Computed values

r²SCAN predicts that CsCu2Au3 (P6/mmm) has a magnetic moment per atom of 0.00 μB per atom.